Computed values

r2SCAN run on YCuAl (P-62m), dilute S solute (remark: it replaces Cu) finished: enthalpy of solution at saturation = 1.20 eV, relaxation volume ΔV_rel = 0.4 Å³ per solute atom
r2SCAN run on tetragonal Si3V5, isolated P solute atom (remark: it replaces Si) finished: enthalpy of solution at saturation = -0.12 eV, relaxation volume ΔV_rel = -2.1 Å³ per solute atom